- MgSrNI (P-6m2, #187): PET-OMat-S (machine-learned potential) cell volume V (8 atoms) 178.6 Å³, volume per atom 22.33 Å³
- In2MgSrO5 (C2/m, #12): r²SCAN cell volume V 1810 Å³, number of formula units Z 16
- GeInF5 (C2/c, #15): r²SCAN cell volume V 436.7 Å³, number of atoms in the cell 28
- AlPd2Ca2 (C2/c, #15): DFT-LDA cell volume V 406.4 Å³, number of formula units Z 4
- Cu7Ni (I4/mmm, #139): SG4 cell volume V 179.6 Å³, number of formula units Z 2
- ZnCdGeO4 (Pmma, #51): MACE-MPA-0+D3(BJ) (machine-learned potential) cell volume V 167.8 Å³, number of atoms in the cell 14, volume per atom 11.99 Å³
- Ru2WNbTa2 (Cmmm, #65): r²SCAN cell volume V (Z = 2) 192.8 Å³
- Mg2GeO4 (I-42d, #122): GGA-PBEsol cell volume V 338.2 Å³, number of atoms in the cell 28
- Mg2LiPS (P3m1, #156): r²SCAN cell volume V (Z = 1) 90.15 Å³, volume per atom 18.03 Å³
- Ni3FeCr2 (P4/mmm, #123): DFT-LDA cell volume V (6 atoms) 61.82 Å³
- BiNaO3 (R3c, #161): HSE cell volume V (hexagonal axes, Z = 6) 389.4 Å³
- Ni3P2 (I4/mmm): r²SCAN cell volume V (20 atoms) 263.8 Å³
- Th3CoTe2 (Cmcm, #63): r²SCAN cell volume V (24 atoms) 641.8 Å³
- Ge2N2O (Cmc2_1, #36): GGA-PBEsol cell volume V 279.4 Å³, number of formula units Z 4
- HfTiMo14 (Cmmm): r²SCAN cell volume V 508.8 Å³, number of formula units Z 2, volume per atom 15.90 Å³
- C (Fmmm, #69): rev-vdW-DF2 cell volume V 70.29 Å³, number of atoms in the cell 8
- cubic K2SnCl6 (Fm-3m): GGA-PBEsol cell volume V 985.5 Å³, number of atoms in the cell 36
- MnLiO2 (P-1, #2): MACE-MPA-0+D3(BJ) (machine-learned potential) cell volume V (Z = 1) 38.21 Å³
- CrMo2W2N5 (P3m1, #156): r²SCAN cell volume V (20 atoms) 196.1 Å³
- 1T-NbSe2: r2SCAN+D3(BJ) cell volume V (3 atoms) 65.67 Å³
- RhNi3Ta2 (R-3m, #166): SevenNet-l3i5 (machine-learned potential) cell volume V (hexagonal axes) 247.8 Å³, number of atoms in the cell 18, volume per atom 13.77 Å³
- BiPTe2Br2 (Pm, #6): HSE06+D3(BJ) cell volume V 177.4 Å³, number of atoms in the cell 6
- GaAl3Ag4Zr4 (Imm2, #44): HSE cell volume V (24 atoms) 445.9 Å³
- BiCsO2 (C2/c, #15): vdW-DF-cx cell volume V 377.1 Å³, number of atoms in the cell 16